Calculations on Au$_{4}$PbSiP$_{4}$ (Amm2, no. 38) with PET-MAD-S 1.6 (machine-learned potential) yield a volume of the conventional unit cell of 406.9 Å³, a number of atoms in the cell of 20 and a volume per atom of 20.35 Å³.

Calculations on BaLaThCu$_{3}$Bi$_{4}$ (Cc, no. 9) with r²SCAN+rVV10 yield a volume of the conventional unit cell of 1034 Å³, a number of atoms in the cell of 40 and a volume per atom of 25.86 Å³.

With PBE, we obtain for WAl (P$\bar{6}$m2, no. 187) a volume of the conventional unit cell of 31.33 Å³, a number of atoms in the cell of 2 and a volume per atom of 15.67 Å³.

With r²SCAN, we obtain for Nd$_{2}$MgIrO$_{6}$ (P2$_{1}$/c, no. 14) a volume of the conventional unit cell (20 atoms) of 242.8 Å³ and a volume per atom of 12.14 Å³.

Calculations on CuZn$_{35}$O$_{36}$ (P3m1, no. 156) with r²SCAN yield a volume of the conventional unit cell (72 atoms) of 850.3 Å³.

With r²SCAN, we obtain for defect chalcopyrite ZnGa2S4 (I-4) a volume of the conventional unit cell (14 atoms) of 293.4 Å³.

With PET-OMat-S (machine-learned potential), we obtain for V$_{9}$Cr$_{4}$ (R$\bar{3}$m, no. 166) a volume of the conventional unit cell (hexagonal axes) of 516.3 Å³ and a number of atoms in the cell of 39.

With PBEsol, we obtain for MgNi$_{2}$B$_{2}$ (I4/mmm, no. 139) a volume of the conventional unit cell of 97.23 Å³ and a number of formula units Z of 2.